compound	space group	functional	result
tetragonal Ta2Ru3Ge	P4/mmm	r²SCAN	conventional cell volume (Z = 1) 89.88 Å³; volume per atom 14.98 Å³
trigonal Mg4TiSiO8	P3m1	PBEsol	conventional cell volume 152.4 Å³; number of formula units Z 1
trigonal MgBeZn2S4	P3m1	PBEsol+U	conventional cell volume 148.0 Å³; number of formula units Z 1; volume per atom 18.51 Å³
Ga6PAs3Sb2	P3m1	r²SCAN+D4	conventional cell volume (12 atoms) 288.0 Å³; volume per atom 24.00 Å³
trigonal CrMoCN	P3m1	MACE-MPA-0 (machine-learned potential)	conventional cell volume (Z = 2) 73.74 Å³
Al2VO4(PO4)	C2	HSE06	conventional cell volume (24 atoms) 424.6 Å³
CdZnGe2As4	I-4	r²SCANh	conventional cell volume 379.7 Å³; number of formula units Z 2; volume per atom 23.73 Å³
ZrTiS4	P2/m	MACE-MPA-0+D3(BJ) (machine-learned potential)	conventional cell volume 124.4 Å³; number of formula units Z 1
cubic Au2Ge	Fd-3m	PET-OMAD-S (machine-learned potential)	conventional cell volume 452.8 Å³; number of atoms in the cell 24; volume per atom 18.87 Å³
rhombohedral ordered Cd0.5Hg0.5O	R-3m	LDA	conventional cell volume (hexagonal axes) 188.8 Å³; number of atoms in the cell 12
rock-salt niobium(IV) carbide	-	SevenNet-l3i5 (machine-learned potential)	conventional cell volume (8 atoms) 91.46 Å³
Cd2SnO4	C2/m	MACE-MPA-0 (machine-learned potential)	conventional cell volume 195.8 Å³; number of atoms in the cell 14